Computed values

KHF2 in R-3m / GGA-PBEsol / arithmetic mean of the Voigt and Reuss shear moduli: 5.33 GPa / VRH Young's modulus: 14.87 GPa / C11: 30.87 GPa / C12: 15.84 GPa / C13: 19.85 GPa
Ga4As3Bi in P-43m / r²SCAN / arithmetic mean of the Voigt and Reuss shear moduli: 36.76 GPa / VRH Young's modulus: 91.67 GPa / C11: 94.87 GPa / C12: 43.10 GPa / C44: 46.50 GPa / Poisson's ratio (Hill): 0.247
Mn2Rh6B in Fm-3m / PET-OMat-S (machine-learned potential) / arithmetic mean of the Voigt and Reuss shear moduli: 80.25 GPa / VRH Young's modulus: 214.3 GPa / C11: 331.1 GPa / C12: 159.1 GPa / C44: 76.61 GPa / Poisson's ratio (Hill): 0.335
Ag2GaAlSe4 in I-42m / MACE-MPA-0 (machine-learned potential) / arithmetic mean of the Voigt and Reuss shear moduli: 16.08 GPa / VRH Young's modulus: 43.47 GPa / C11: 57.08 GPa / C12: 41.88 GPa / C13: 42.17 GPa / C33: 79.47 GPa
Nb2Al3Pt3 in Pmmn, 2 + 2 superlattice / PET-MAD-S 1.6 (machine-learned potential) / arithmetic mean of the Voigt and Reuss shear moduli: 81.19 GPa / VRH Young's modulus: 209.6 GPa / Poisson's ratio (Hill): 0.291 / longitudinal sound velocity vl (polycrystalline): 4.933 km/s / shear sound speed (polycrystalline): 2.679 km/s / Debye temperature ΘD from the average sound velocity: 355.9 K
La2Te3 in R-3c / PET-MAD-S 1.6 (machine-learned potential) / arithmetic mean of the Voigt and Reuss shear moduli: 19.68 GPa / VRH Young's modulus: 51.13 GPa / C11: 64.74 GPa / C12: 38.79 GPa / C13: 26.18 GPa / C33: 70.48 GPa
BaVI4 in P2/m / BEEF-vdW / arithmetic mean of the Voigt and Reuss shear moduli: 5.37 GPa / VRH Young's modulus: 13.71 GPa / maximum atom-resolved spin moment: 2.704 μ_B / Poisson's ratio (Hill): 0.278
NaBaHgBi in F-43m / GGA-PBEsol / arithmetic mean of the Voigt and Reuss shear moduli: 11.45 GPa / VRH Young's modulus: 30.20 GPa / C11: 46.28 GPa / C12: 18.39 GPa / C44: 10.04 GPa
HfTiPd in P4/nmm / MACE-MPA-0 (machine-learned potential) / arithmetic mean of the Voigt and Reuss shear moduli: 47.20 GPa / VRH Young's modulus: 126.7 GPa / C11: 190.7 GPa / C12: 85.38 GPa / C13: 117.9 GPa / C33: 179.1 GPa
Al4GeAs2Se in I-42m / GGA-PBEsol / arithmetic mean of the Voigt and Reuss shear moduli: 35.07 GPa / VRH Young's modulus: 89.36 GPa / C11: 96.51 GPa / C12: 51.42 GPa / C13: 49.48 GPa / C33: 99.15 GPa
Ba3La3YO9 in R3 / SevenNet-l3i5 (machine-learned potential) / arithmetic mean of the Voigt and Reuss shear moduli: 34.44 GPa / VRH Young's modulus: 91.49 GPa / C11: 145.2 GPa / C12: 72.49 GPa / C13: 49.53 GPa / C33: 165.9 GPa
InGaPBi in P3m1 / WC / arithmetic mean of the Voigt and Reuss shear moduli: 23.60 GPa / VRH Young's modulus: 61.42 GPa / C11: 86.22 GPa / C12: 40.28 GPa / C13: 25.96 GPa / C33: 106.5 GPa